Ir1 S1 Si1 [#14], vacant sulfur site (Va$_\text{S}$), in the growth environment that most promotes this defect
functional: r2SCAN with HSE06 band edges
ΔE$_{f}$(q = 0) with the Fermi energy at the VBM: 2.93 eV
ΔE$_{f}$(q = -1) with the Fermi energy at the VBM: 4.51 eV
ΔE$_{f}$(q = -2) with the Fermi energy at the VBM: 5.81 eV

Ag2 Cd1 Si1 Te4 [#121], cobalt dopant on a cadmium site (Co$_\text{Cd}$), in the growth environment that most promotes this defect
functional: r2SCAN+rVV10 with HSE06 band edges
ΔE$_{f}$(q = +1) with the Fermi energy at the VBM: 1.02 eV
ΔE$_{f}$(q = 0) with the Fermi energy at the VBM: 1.03 eV
ΔE$_{f}$(q = -1) with the Fermi energy at the VBM: 1.91 eV
ΔE$_{f}$(q = -2) with the Fermi energy at the VBM: 3.85 eV

MgHgSi2P4 [I-4], Si vacancy, site 2d at 0 0.5 0.75, in the growth that favours it most
functional: r2SCAN with HSE06 band edges
remark: further charges may be stable
ΔE$_{f}$(q = -2) with the Fermi energy at the VBM: 5.86 eV
ΔE$_{f}$(q = -3) with the Fermi energy at the VBM: 8.04 eV
ΔE$_{f}$(q = -4) with the Fermi energy at the VBM: 10.00 eV

As1 F1 Hg2 O4 [#15], vacant mercury site (Va$_\text{Hg}$), Wyckoff position 8f (0.15, 0.39, 0.84), chemical potentials set by the host's decomposition products
functional: r2SCAN with HSE06 band edges
ΔE$_{f}$(q = +1) with the Fermi energy at the VBM: 2.96 eV
ΔE$_{f}$(q = -1) with the Fermi energy at the VBM: 4.40 eV
ΔE$_{f}$(q = -2) with the Fermi energy at the VBM: 5.53 eV

O3 Pb1 Rb2 [#62], aluminum dopant on a lead site (Al$_\text{Pb}$), in the growth environment that most promotes this defect
functional: r2SCAN with HSE06 band edges
ΔE$_{f}$(q = +1) with the Fermi energy at the VBM: 0.48 eV
ΔE$_{f}$(q = 0) with the Fermi energy at the VBM: 1.81 eV
ΔE$_{f}$(q = -1) with the Fermi energy at the VBM: 3.73 eV

Ag2 Ba1 S3 Se1 Sn1 [#1], aluminum dopant on a tin site (Al$_\text{Sn}$), in the growth environment that most promotes this defect
functional: r2SCAN+rVV10 with HSE06 band edges
ΔE$_{f}$(q = 0) with the Fermi energy at the VBM: 0.26 eV
ΔE$_{f}$(q = -1) with the Fermi energy at the VBM: 0.30 eV

wurtz-stannite Cu$_{2}$MgSiSe$_{4}$, magnesium on the silicon site (Mg$_\text{Si}$), in the growth environment that most promotes this defect
functional: r2SCAN with HSE06 band edges
ΔE$_{f}$(q = 0) with the Fermi energy at the VBM: 2.65 eV
ΔE$_{f}$(q = -1) with the Fermi energy at the VBM: 2.75 eV
ΔE$_{f}$(q = -2) with the Fermi energy at the VBM: 3.23 eV

Ge4 Lu6 O17 [#13], chlorine dopant on an oxygen site (Cl$_\text{O}$), 4g position, fractional coordinates 0.49, 0.42, 0.61, growth environment where the defect forms most readily
functional: r2SCAN with HSE06 band edges
ΔE$_{f}$(q = 0) with the Fermi energy at the VBM: 3.17 eV
ΔE$_{f}$(q = -1) with the Fermi energy at the VBM: 6.54 eV

Al1 Ga1 O3 [#33], silicon dopant on an aluminum site (Si$_\text{Al}$), 4a (0.18, 0.47, 0.2), allowed μ$_{i}$ giving the lowest defect ΔH$_{f}$
functional: r2SCAN with HSE06 band edges
ΔE$_{f}$(q = +1) with the Fermi energy at the VBM: -2.54 eV
ΔE$_{f}$(q = 0) with the Fermi energy at the VBM: 2.72 eV
ΔE$_{f}$(q = -1) with the Fermi energy at the VBM: 8.20 eV

LaSeF [P63/mmc], S on F's site, in the growth that favours it most
functional: r2SCAN with HSE06 band edges
ΔE$_{f}$(q = +3) with the Fermi energy at the VBM: 0.10 eV
ΔE$_{f}$(q = +2) with the Fermi energy at the VBM: 0.26 eV
ΔE$_{f}$(q = +1) with the Fermi energy at the VBM: 0.60 eV
ΔE$_{f}$(q = -1) with the Fermi energy at the VBM: 3.22 eV

zinc blende BeS, native sulfur interstitial (S$_\text{i}$), in the growth environment that most promotes this defect
functional: r2SCAN with HSE06 band edges
ΔE$_{f}$(q = +2) with the Fermi energy at the VBM: 2.82 eV
ΔE$_{f}$(q = +1) with the Fermi energy at the VBM: 3.20 eV
ΔE$_{f}$(q = 0) with the Fermi energy at the VBM: 4.07 eV
ΔE$_{f}$(q = -2) with the Fermi energy at the VBM: 12.83 eV

cation-ordered rock salt Li$_{3}$NbO$_{4}$, hydrogen in an interstitial position (H$_\text{i}$), in the growth environment that most promotes this defect
functional: r2SCAN with HSE06 band edges
remark: further charges may be stable
ΔE$_{f}$(q = +1) with the Fermi energy at the VBM: -2.12 eV
ΔE$_{f}$(q = -1) with the Fermi energy at the VBM: 7.11 eV

Se2 Te1 Y2 [#71], selenium on the tellurium site (Se$_\text{Te}$), in the growth environment that most promotes this defect
functional: r2SCAN+rVV10 with HSE06 band edges
ΔE$_{f}$(q = +1) with the Fermi energy at the VBM: 0.16 eV
ΔE$_{f}$(q = 0) with the Fermi energy at the VBM: 0.20 eV

La1 Sb1 Sr1 Te1 [#160], lithium dopant on a strontium site (Li$_\text{Sr}$), in the growth environment that most promotes this defect
functional: r2SCAN+rVV10 with HSE06 band edges
ΔE$_{f}$(q = 0) with the Fermi energy at the VBM: 1.29 eV
ΔE$_{f}$(q = -1) with the Fermi energy at the VBM: 1.32 eV

β-LaS$_{2}$, nitrogen dopant on a sulfur site (N$_\text{S}$), 4c site at fractional coordinates (0.1, 0.25, 0.66), growth optimized for forming this defect
functional: r2SCAN with HSE06 band edges
ΔE$_{f}$(q = +1) with the Fermi energy at the VBM: 2.87 eV
ΔE$_{f}$(q = 0) with the Fermi energy at the VBM: 3.00 eV
ΔE$_{f}$(q = -1) with the Fermi energy at the VBM: 4.04 eV

Ga2 Na8 O7 [#14], vacant sodium site (Va$_\text{Na}$), 4e site at (0.16, 0.5, 0.48), most favorable growth conditions for the defect
functional: r2SCAN with HSE06 band edges
remark: further charges may be stable
ΔE$_{f}$(q = +1) with the Fermi energy at the VBM: 1.71 eV
ΔE$_{f}$(q = 0) with the Fermi energy at the VBM: 0.92 eV
ΔE$_{f}$(q = -1) with the Fermi energy at the VBM: 2.57 eV

B2 Cs1 Nb1 O6 [#31], barium dopant on a cesium site (Ba$_\text{Cs}$), in the growth environment that most promotes this defect
functional: r2SCAN with HSE06 band edges
remark: further charges may be stable
ΔE$_{f}$(q = +1) with the Fermi energy at the VBM: -3.26 eV

Be1 O3 Zn2 [#44], hydrogen in an interstitial position (H$_\text{i}$), in the growth environment that most promotes this defect
functional: r2SCAN with HSE06 band edges
ΔE$_{f}$(q = +1) with the Fermi energy at the VBM: -1.34 eV
ΔE$_{f}$(q = 0) with the Fermi energy at the VBM: 2.17 eV
ΔE$_{f}$(q = -1) with the Fermi energy at the VBM: 5.90 eV

Mg2HgCdSe4 [I-42m], Mg vacancy, in the growth that favours it most
functional: r2SCAN+rVV10 with HSE06 band edges
remark: further charges may be stable
ΔE$_{f}$(q = +4) with the Fermi energy at the VBM: 1.43 eV
ΔE$_{f}$(q = +3) with the Fermi energy at the VBM: 1.14 eV
ΔE$_{f}$(q = +2) with the Fermi energy at the VBM: 1.13 eV
ΔE$_{f}$(q = 0) with the Fermi energy at the VBM: 2.19 eV
ΔE$_{f}$(q = -1) with the Fermi energy at the VBM: 2.74 eV
ΔE$_{f}$(q = -2) with the Fermi energy at the VBM: 3.89 eV

Cd1 Ga4 P4 S1 [#160], nitrogen dopant on a sulfur site (N$_\text{S}$), in the growth environment that most promotes this defect
functional: r2SCAN with HSE06 band edges
ΔE$_{f}$(q = 0) with the Fermi energy at the VBM: 2.31 eV
ΔE$_{f}$(q = -1) with the Fermi energy at the VBM: 2.37 eV

hexagonal Mg$_{3}$BN$_{3}$, vacant nitrogen site (Va$_\text{N}$), Wyckoff 2c, x = 1/3, y = 2/3, z = 0.25, under growth conditions that most favour this defect
functional: r2SCAN with HSE06 band edges
remark: further charges may be stable
ΔE$_{f}$(q = +3) with the Fermi energy at the VBM: -0.48 eV
ΔE$_{f}$(q = +2) with the Fermi energy at the VBM: -1.13 eV
ΔE$_{f}$(q = +1) with the Fermi energy at the VBM: -0.78 eV
ΔE$_{f}$(q = 0) with the Fermi energy at the VBM: 1.68 eV

Ag2 Ca1 O4 [#88], silver on the calcium site (Ag$_\text{Ca}$), Δμ from equilibrium with the host's decomposition products
functional: r2SCAN with HSE06 band edges
ΔE$_{f}$(q = 0) with the Fermi energy at the VBM: 1.54 eV
ΔE$_{f}$(q = -1) with the Fermi energy at the VBM: 3.53 eV

zircon-type ScAsO4 [I41/amd], interstitial O, in the growth that favours it most
functional: r2SCAN with HSE06 band edges
remark: further charges may be stable
ΔE$_{f}$(q = -2) with the Fermi energy at the VBM: 9.32 eV

Br1 Cl3 Mg2 [#166], scandium dopant on a magnesium site (Sc$_\text{Mg}$), 9e site at (0.5, 0, 0), most favorable growth conditions for the defect
functional: r2SCAN+rVV10 with HSE06 band edges
ΔE$_{f}$(q = +1) with the Fermi energy at the VBM: -3.73 eV
ΔE$_{f}$(q = 0) with the Fermi energy at the VBM: 0.55 eV
ΔE$_{f}$(q = -1) with the Fermi energy at the VBM: 7.09 eV